Computed values

When CuPt2Se4 [P2/m] is calculated with r2SCAN meta-GGA, the energy above hull is 15 meV/atom, the cohesive energy is 4.01 eV/atom, the states at Fermi level is 0.02 per eV per atom, the unenhanced Sommerfeld coefficient is 0.42 mJ/(mol K²), the density is 8.81 g/cm³ and the formation energy with spin-orbit coupling is -0.373 eV/atom.
When Sc₂Ti₆N [Fm3̄m] is calculated with PBEsol+DMFT, the electronic heat capacity coefficient γ is 35.631 mJ/(mol K²).